We ran G₀W₀@r2SCAN on rhombohedral C2HfZr3 [R-3m] (start: r²SCAN) and found that its excited-electron lifetime at 2 eV from one-shot GW is 5.1 fs, its inelastic mean free path of electrons at 2 eV from one-shot GW is 1.9 nm, its quasihole lifetime at 2 eV from one-shot GW is 3.5 fs, its inelastic scattering length of holes at 2 eV in the G0W0 approximation is 0.9 nm and its inelastic mean free path of electrons at 5 eV from one-shot GW is 0.45 nm.
We ran G₀W₀@r2SCAN on trigonal SbTe2 [P-3m1] and found that its excited-electron lifetime at 2 eV from one-shot GW is 13.1 fs, its inelastic mean free path of electrons at 2 eV from one-shot GW is 6.8 nm, its inelastic mean free path of electrons at 5 eV from one-shot GW is 2.1 nm, its quasihole lifetime at 2 eV from one-shot GW is 2.7 fs and its inelastic scattering length of holes at 2 eV in the G0W0 approximation is 2.1 nm.
We ran G₀W₀@r2SCAN on tetragonal Al8CoTa2 [P4/mmm] and found that its excited-electron lifetime at 2 eV from one-shot GW is 5.1 fs, its inelastic mean free path of electrons at 2 eV from one-shot GW is 2.7 nm, its inelastic mean free path of electrons at 5 eV from one-shot GW is 1.0 nm, its quasihole lifetime at 2 eV from one-shot GW is 7.1 fs and its inelastic scattering length of holes at 2 eV in the G0W0 approximation is 2.2 nm.
We ran G₀W₀@r2SCAN on CsCl-type cobalt aluminide and found that its excited-electron lifetime at 2 eV from one-shot GW is 4.8 fs, its inelastic mean free path of electrons at 2 eV from one-shot GW is 4.3 nm, its inelastic mean free path of electrons at 5 eV from one-shot GW is 2.4 nm, its quasihole lifetime at 2 eV from one-shot GW is 5.9 fs and its inelastic scattering length of holes at 2 eV in the G0W0 approximation is 0.9 nm.